Simulation summary

Formula; Functional; Interface separation energy [J m-2]; Shortest film–substrate distance [Å]; Interfacial dipole [eV]
cubic RbAu(110)/InSe(0001) [P63/mmc] interface; r²SCAN+rVV10; 0.300; 3.13; -0.817